DFT results

When Ca₂Pd₆Ga in C2/m, monoclinic is calculated with HSE, the cell volume (18 atoms) is 328.5 Å³.
When KSbO₃ in Fd3̄m, cubic is calculated with HSE, the cell volume (80 atoms) is 1148 Å³.
When MgPb₂Sn₂S₅ in Imm2, orthorhombic is calculated with r²SCAN, the cell volume is 484.1 Å³ and the number of formula units Z is 2.
When Ti₅Cr in P1̄, triclinic is calculated with HSE, the cell volume is 96.76 Å³, the number of atoms in the cell is 6 and the volume per atom is 16.13 Å³.